Computed values

Compound & Symmetry & Method & Mixing energy relative to GaSF and AlSF in the P3m1 structure [meV per atom] \\
\hline
trigonal Ga$_{3}$AlS$_{4}$F$_{4}$ & #156 & HSE06+D3 & 0.270 \\